Calculated properties

We ran DFT (r2SCAN) on Ti4SiN2 (space group Cmcm, orthorhombic) and found that its clean-limit λL (r2SCAN, SOC-corrected where applicable) is 77 nm, its intrinsic coherence length ξ0 (r²SCAN, SOC-corrected where applicable) is 483 nm, its electron–phonon coupling constant times mean square phonon energy (r2SCAN, including any spin–orbit correction) is 600 meV², its logarithmic moment ω_log of the Eliashberg spectral function at the r2SCAN level, after any spin-orbit correction is 31.2 meV and its clean-limit depairing current density is 3.5 MA/cm².

When tetrapalladium sulfide (space group P-42_1c, tetragonal) is calculated with DFT (r2SCAN), the clean-limit λL (r2SCAN, SOC-corrected where applicable) is 86 nm, the intrinsic coherence length ξ0 (r²SCAN, SOC-corrected where applicable) is 2880 nm, the λ⟨ω²⟩ is 107 meV² and the logarithmic moment ω_log of the Eliashberg spectral function at the r2SCAN level, after any spin-orbit correction is 13.3 meV.

We ran DFT (r2SCAN) on SrAgIn4 (space group Cmcm) and found that its clean-limit λL (r2SCAN, SOC-corrected where applicable) is 53 nm, its intrinsic coherence length ξ0 (r²SCAN, SOC-corrected where applicable) is 1073 nm, its electron–phonon coupling constant times mean square phonon energy (r2SCAN, including any spin–orbit correction) is 44 meV², its logarithmic moment ω_log of the Eliashberg spectral function at the r2SCAN level, after any spin-orbit correction is 7.3 meV and its μ₀H_c(0 K) is 4 mT.